MnFeCo3Ni3 (Cccm) was studied in DFT-PBEsol, where its unit-cell volume equals 338.7 Å³ and its number of formula units Z equals 4.